GGA-PBE gives Lu3Pd3Ge2Si in No. 189 a volume of the unit cell of 165.3 Å³ and a number of formula units Z of 1.
HSE06+D3 gives Bi2Se3 in Pnma a volume of the unit cell of 534.0 Å³ and a number of formula units Z of 4.
GGA-PBEsol predicts that MgCd3Se4 in No. 11 has a volume of the unit cell of 350.4 Å³ and a number of formula units Z of 2.
GGA-PBE gives Cs2LiInSb2 in No. 72 a volume of the unit cell of 916.8 Å³ and a number of formula units Z of 4.
GGA-PBEsol gives AgAl2Se4 in No. 111 a volume of the unit cell of 171.3 Å³ and a number of atoms in the cell of 7.
GGA-PBE predicts that AgCu5Sb2 in Amm2 has a volume of the unit cell (Z = 2) of 260.2 Å³ and a volume per atom of 16.26 Å³.
HSE06 hybrid DFT gives ZnBr2 in No. 142 (remark: it relaxed far from the starting structure) a volume of the unit cell of 3429 Å³ and a number of atoms in the cell of 96.
r2SCAN meta-GGA predicts that In3Al2Sb5 in Imm2 has a volume of the unit cell of 654.6 Å³, a number of formula units Z of 2 and a volume per atom of 32.73 Å³.
PET-OMAD-S (machine-learned potential) predicts that LiHg2TlTe4 in Ama2 has a volume of the unit cell (Z = 4) of 1082 Å³.
GGA-PBE gives L12 ScAl3 in No. 221 a volume of the unit cell (Z = 1) of 69.21 Å³.
GGA-PBEsol gives Hf4Al2SiGe3 in No. 8 a volume of the unit cell (20 atoms) of 342.9 Å³.
MACE-MPA-0 (machine-learned potential) predicts that MgCoO2 in No. 123 has a volume of the unit cell of 42.54 Å³ and a number of atoms in the cell of 4.